Calculated properties

According to RPA@r2SCAN, Ta2PtGa3 (R-3m) has a formation energy of -0.41 eV/atom.
At the rev-vdW-DF2 level, CaZn2 (Imma) shows a formation energy of -0.34 eV/atom. As measured, it has a formation enthalpy of -22.5 kcal/mol (298 K).
At the HSE06 level, K2Pd3Se4 (Fmmm) (remark: doubtful: it includes the strain energy of another functional's geometry) shows a formation energy of -0.88 eV/atom.
According to r2SCAN, CaNi2Zr2 (I4/mmm) has a formation energy of -0.16 eV/atom.
According to r2SCAN+rVV10, CaZnAsI (R-3m) has a formation energy of -1.17 eV/atom.
According to PBEsol, LaPdGe2 (Cmcm) has a formation energy of -0.89 eV/atom.
According to HSE06, AgLi2Sn (F-43m) has a formation energy of -0.38 eV/atom.
At the r2SCAN+rVV10 level, Au2BaBiSn (I-4m2) shows a formation energy of -0.56 eV/atom.
According to r2SCAN, a random substitutional alloy of Ni2.25Pd0.75B (Pnma) has a formation energy of -0.18 eV/atom.
At the LDA level, AsIn4PSb2 (I-4) shows a formation energy of -0.14 eV/atom.
According to r2SCAN, cadmium thiogallate (CdGa2S4) has a formation energy of -0.85 eV/atom.
At the r2SCAN level, F7Rb2Re (C2/c) shows a formation energy of -2.74 eV/atom.
At the vdW-DF-cx level, AuIn2Ti (P4/mmm) shows a formation energy of -0.26 eV/atom.
According to PET-MAD-S 1.6 (machine-learned potential), Au2CaSrZn2 (P-3m1) has a formation energy of -0.63 eV/atom.
According to r2SCAN, Cd2CoCu3Mg2 (P4/mmm) (2:2 superlattice) (remark: doubtful) has a formation energy of 0.06 eV/atom.
According to r2SCAN+U, Na2MnF4 (Pbam) has a formation energy of -2.97 eV/atom.
According to PBEsol, LaRuSn3 (I4mm) has a formation energy of -0.52 eV/atom.
According to HSE06, O7PbTi3 (P21/m) has a formation energy of -2.79 eV/atom.
According to r2SCAN, Cu2LaO2Se2Y (P4mm) has a formation energy of -2.19 eV/atom.
According to vdW-DF-cx, BaCu2Sn2 (C2/m) has a formation energy of -0.39 eV/atom.
At the r2SCAN level, Ga4GeNi4Si (C2/m) shows a formation energy of -0.35 eV/atom.
According to r2SCAN, CFe2InMn (C2/m) has a formation energy of 0.03 eV/atom.
At the r2SCAN+U level, TlNpSn2I8 (P2/m) shows a formation energy of -0.84 eV/atom.
At the r2SCAN+rVV10 level, B4O5S (C2) shows a formation energy of -2.17 eV/atom.